Computed values

Crystal & Space group & Method & Result \\
\hline
La$_6$Sb$_2$PSe$_3$ & C2/m & r²SCAN+rVV10 & E$_{hull}$ 25 meV/atom; cohesive energy E$_c$ 5.51 eV atom⁻¹; DOS at E$_F$ 0.39 per eV per atom; unrenormalised electronic heat capacity coefficient 11.0 mJ/(mol K²); density ρ 6.15 g cm⁻³; E$_{form}$ (SOC) -1.962 eV atom⁻¹ \\
BaNi$_9$P$_5$ & P6$_3$/mmc & r2SCAN meta-GGA & E$_{hull}$ 0.0 meV/atom; cohesive energy E$_c$ 4.77 eV atom⁻¹; DOS at E$_F$ 0.55 per eV per atom; unrenormalised electronic heat capacity coefficient 19.4 mJ/(mol K²); density ρ 6.96 g cm⁻³ \\